Calculated properties

Al<sub>7</sub>Ti<sub>8</sub>Ge (Immm), near pair by HSE06 (remark: doubtful: it includes the strain energy of another functional's geometry) => pair binding energy (negative = bound) 0.055 eV
Mg8C8GeN15 (C2/m), far pair by HISS (remark: doubtful: it includes the strain energy of another functional's geometry) => pair binding energy (negative = bound) -0.654 eV